DFT results

Task: estimate the DFT (r2SCAN) result for Y3Au2Al3 (space group P-62m).
Answer: energy above the hull (EAH) 132 meV/atom, atomization energy per atom 4.40 eV per atom, DOS at the Fermi level 0.56 per eV per atom, Sommerfeld parameter γ from the bare DOS at EF 10.48 mJ/(mol K²), crystal density 6.86 g/cm³ and E_form (SOC) -0.678 eV per atom

Task: estimate the DFT (r2SCAN) result for Hf4CuSi3 (space group Pmm2).
Answer: energy above the hull (EAH) 45 meV/atom, atomization energy per atom 6.14 eV per atom, DOS at the Fermi level 0.48 per eV per atom, Sommerfeld parameter γ from the bare DOS at EF 9.04 mJ/(mol K²), crystal density 10.51 g/cm³ and E_form (SOC) -0.723 eV per atom

Task: estimate the DFT (r2SCAN) result for Sr₂CaRuO₆ (space group I4/m).
Answer: energy above the hull (EAH) 7 meV/atom, atomization energy per atom 5.30 eV per atom, DOS at the Fermi level 0.33 per eV per atom, Sommerfeld parameter γ from the bare DOS at EF 7.7 mJ/(mol K²) and crystal density 5.06 g/cm³

Q: What does DFT (r2SCAN) give for CaNi3AlB (space group P6/mmm)?
A: The energy above the hull (EAH) is 0.0 meV/atom, the atomization energy per atom is 4.81 eV per atom, the DOS at the Fermi level is 0.41 per eV per atom, the Sommerfeld parameter γ from the bare DOS at EF is 5.88 mJ/(mol K²) and the crystal density is 5.43 g/cm³.